r2SCAN run on GaPdSr4 (space group C2/c) finished: formation energy per atom = -0.36 eV/atom
r2SCAN run on Zn5Ag4Ti (space group P4/mmm) finished: Ti-3d N(E_F) per eV per Ti atom = 0.89, Ag-4d N(E_F) per eV per Ag atom = 0.035, Zn-3d N(E_F) per eV per Zn atom = 0.006
HSE06 + SOC run on RhGaF6 (space group R-3), n-type conduction finished: thermopower at 900 K for a doping level of 1e+18 cm⁻³ = -816 uV/K, thermopower at 900 K for a doping level of 1e+19 cm⁻³ = -617 uV/K, thermopower at 900 K for a doping level of 1e+20 cm⁻³ = -419 uV/K, thermopower at 900 K for a doping level of 1e+21 cm⁻³ = -223 uV/K
r2SCAN run on AlMg2Y (space group F-43m) finished: reflectivity for light of wavelength 450 nm = 65 %, reflectivity for light of wavelength 550 nm = 58 %, reflectivity for light of wavelength 633 nm = 57 %, reflectivity for light of wavelength 650 nm = 56 %
r2SCAN+rVV10 shifted to the HSE06 gap run on Sc2BrCl2 (space group C2/m) finished: n(0) = 2.63, optical permittivity ε_opt = 6.91, refractive index n (λ = 589 nm) = 1.63, optical birefringence (λ → ∞) = 0.090, Δn(589 nm) = 0.716, photon energy at which the direct absorption coefficient reaches 1 μm⁻¹ = 1.23 eV
HSE06 + SOC run on paralstonite Ba0.5Ca0.5CO3, holes finished: thermopower at 300 K for a doping level of 1e+18 cm⁻³ = 694 uV/K, thermopower at 300 K for a doping level of 1e+19 cm⁻³ = 496 uV/K, thermopower at 300 K for a doping level of 1e+20 cm⁻³ = 299 uV/K, thermopower at 300 K for a doping level of 1e+21 cm⁻³ = 121 uV/K
r2SCAN run on PtRhSb (space group F-43m) finished: L* = 72, CIELAB a* = 7, CIELAB b* (+ yellow, − blue) = 7, metric chroma C*_ab = 10
SevenNet-l3i5 (machine-learned potential) run on LaAg2GeSi (space group I4mm) (remark: without LO-TO splitting) finished: ω_max(Γ) = 327 cm⁻¹
r2SCAN+rVV10 run on C4H32Ca3O26P2 (space group P-1) finished: E_hull = 59 meV per atom, cohesive energy (E_coh) = 4.28 eV/atom, calculated density = 1.95 g/cc
r2SCAN run on IrIn8O8 (space group Fm-3m) finished: ⟨μ_spin(Ir)⟩ within atomic spheres = 0.05 μB, ⟨μ_spin(O)⟩ within atomic spheres = 0.05 μB
HSE06 run on RbAuF6 (space group R-3m) finished: calculated energy band gap = 4.48 eV
r2SCAN + SOC run on VAgRb2S4 (space group Fddd) finished: σ_aa/τ at zero doping and T = 900 K = 0.0019 ×10¹⁸ per Ω m s, σ_b/τ (undoped, 900 K) = 0.00050 ×10¹⁸ per Ω m s, c-axis electrical conductivity per relaxation time σ/τ of the undoped material at 900 K = 0.00016 ×10¹⁸ per Ω m s